Calculated properties

Within PBEsol+SOC, rhombohedral CsReCl₆ [R-3m] (external pressure of 3 GPa) is found to have a computed E_gap of 0.00 eV. tetragonal PtCu₄ [I4/m] was studied in r2SCAN, from the Fermi surface, where its average plasma frequency ω_p equals 6.68 eV. Within r2SCAN+rVV10, trigonal RbAcAu₂Sb₂ [P-3m1] is found to have a Fermi-level density of states of 0.15 per eV per atom. Interstitial oxygen (Oᵢ) in tetragonal zircon bismuth vanadium tetraoxide was studied in r2SCAN with HSE06 band edges, where its ZPL position for electron capture by a center of charge -1 equals 2.23 eV, its E_rel (e⁻ capture at q = -1) equals 1.83 eV, its mean phonon energy ħω for electron capture at q = -1 equals 52 meV, its lower limit of the Huang-Rhys parameter for electron capture at q = -1 equals 34.9 and its classical energy barrier to non-radiative electron capture by the defect in charge state -1 equals 0.02 eV. Within r2SCAN, the AuCd-type NbPt(100) surface (top layer NbPt, then NbPt) is found to have a tensile surface stress τ averaged over in-plane directions of 2.9 N/m. Within HSE06, the monoclinic SnB₂S₄(100) surface [P2₁/c] (top layer S, then Sn, from the bulk band edges) is found to have a VBM depth below vacuum of 6.06 eV. orthorhombic ordered LaGe₀.₇₅Si₀.₂₅ [Pmm2] was studied in r2SCAN, where its Fermi-level density of states equals 0.52 per eV per atom. Within r2SCAN, monoclinic Zr₂CoGa₃ [Cm] is found to have a mean atomic volume of 16.6 A^3/atom. tetragonal Sr₂Ag₃ZnAl₄ [P-4m2] was studied in r2SCAN, where its ΔE_f equals -0.26 eV per atom. monoclinic dipalladium trioxide [C2/m] was studied in r2SCAN, where its bulk modulus equals 182 GPa. Within r2SCAN+SOC, tetragonal MnPd₂Ag [P4/mmm] is found to have an orbital moment per Pd atom (M ∥ c) of 0.009 μ_B, an orbital moment per Ag atom (M ∥ c) of 0.004 μ_B, a m_L(Pd) with spins along the a direction of 0.007 μ_B and a m_L(Ag) with spins along the a direction of 0.004 μ_B. Within MACE-MPA-0 (machine-learned potential), tetragonal Ta₄AlW₅ [P4/mmm] is found to have a mean atomic volume of 16.7 A^3/atom. Within r2SCAN, a random substitutional alloy of BaMo₀.₅W₀.₅O₄ [I4₁/a] is found to have an enthalpy of mixing of 0.1 meV atom⁻¹, a regular-solution interaction parameter of 0.002 eV per shared site, a density ρ of 5.62 g/cm^3 and a relative volume of mixing ΔV_mix/V_Vegard of 0.0 %. Within HSE06, rhombohedral ordered Rb₂S₀.₅Te₀.₅ [R-3m] is found to have an average electron effective mass of 0.33 mₑ. Within r2SCAN+U+rVV10, orthorhombic Rb₂CuI₂Cl₂ [Cmce] is found to have a Rb 4p electron count per atom (filled states) of 6.0, a rubidium 4p band centre (filled states only, valence band top at zero) of -9.45 eV, a Cu 3d electron count per atom (filled states) of 9.5, a copper 3d band centre (filled states only, valence band top at zero) of -3.27 eV, an I 5p electron count per atom (filled states) of 5.5 and an iodine 5p band centre (filled states only, valence band top at zero) of -0.85 eV. orthorhombic NbWCoCu [Pmm2] (at the lattice parameters of NbWIrCu) was studied in r2SCAN, where its mean nearest-neighbour distance equals 2.697 Å and its average Co-site bond length (12 nearest neighbors) equals 2.747 Å.